DD-RSH-CAM with spin-orbit coupling run on monoclinic Hg1 O4 Y2 (No. 12) finished: theoretical DD-RSH-CAM minimum direct gap minus fundamental gap = 0.14 eV
DD-RSH-CAM with spin-orbit coupling run on orthorhombic S5 Se1 Ti3 (No. 31) finished: theoretical DD-RSH-CAM minimum direct gap minus fundamental gap = 0.20 eV